With r2SCAN, we obtain for Mg14ZrAl [Amm2] a product of resistivity and electron mean free path along the least favourable axis of 21.7 ×10⁻¹⁶ Ω m².

With r2SCAN, we obtain for the (11-23) surface of HfTi2Nb6Mo [R-3m] an E_vac − EF of 4.0 eV.

With r2SCAN, we obtain for Sm5Tb3N8 [R-3m] (remark: 4f levels left out) a distance to the convex hull of 6 meV per atom and a ρ of 8.87 g/cm3.

With r2SCAN with HSE06 band edges, we obtain for Na2PtH6 [Fm-3m] a p-type limit of EF − EV of 2.65 eV and an n-type doping limit below the CBM of -0.27 eV.